DFT results

compound	symmetry	case	observed	theory	result
ThPd₂Ge₂	I4/mmm	-	-	DFT-r2SCAN	formation energy -0.84 eV per atom
Cs₆Tl₂Pb₃Sn₄	P1	-	-	DFT-r2SCAN	V/N 51.3 Å3/atom
Pb₃BeO₄	P6₃	-	-	DFT-r2SCAN	calculated band-gap energy 2.89 eV
CaIn₂Te₄	Cccm	-	-	r2SCAN+rVV10	magnetization M 0.00 μB per atom
LuNi2Ge2	I4/mmm	-	-	DFT-r2SCAN	D_calc 9.414 g/cm3; mean nearest-neighbor separation 2.475 Å; cell parameter a 3.993 Å; unit-cell parameter c 9.682 Å; average nearest-neighbor distance at the 5-coordinate Ge site 2.352 Å
Ce3Ga2B12	I41/amd	-	-	DFT-PBEsol	average mixing strength of the 4f states from the Fermi energy down to 3 eV below it 91 meV
HgCl₂	Pnma	-	band gap 4.4 eV	DFT-r2SCAN	calculated min. direct gap 3.26 eV
MoTe2	-	Se substituting for Te in a sheet, 1 in 24	-	r2SCAN+rVV10	ΔE_sub -0.63 eV